| compound | symmetry | method | remark | total magnetic moment per formula unit [μB] |
|---|---|---|---|---|
| monoclinic Ni2CaO4 | P2/c | r²SCAN+U | - | 1.00 |
| Mn3PtPd2 | P4/mmm | DFT (r2SCAN) | not the ground state | 13.52 |
| RbSc3Te4 | P63/mmc | DFT (r2SCAN) | - | 0.00 |
| HfCrS2Te2 | P2/m | DFT (LDA) | another spin order may be lower | 2.46 |
| trigonal CuNi2Co2 | P-3m1 | DFT (PBEsol) | other calculations of this phase find no net moment | 4.29 |
| hexagonal MnHf | P-6m2 | DFT (PBEsol) | not the ground state | 2.95 |
| hexagonal SnPdZr | P6_3mc | DFT (r2SCAN) | - | 0.00 |
| monoclinic FeMgSi2O6 | C2/c | r²SCAN+U | - | 0.00 |
| RaCeF6 | R-3m | DFT (r2SCAN) | - | 0.00 |
| rhombohedral Cd2BaLi2Ge2 | R-3m | r²SCAN+rVV10 | - | 0.00 |
| orthorhombic Pb2RuLa5 | Pbam | r²SCAN+rVV10 | - | 0.00 |
| hexagonal IrCaB | P-6m2 | DFT (r2SCAN) | - | 0.00 |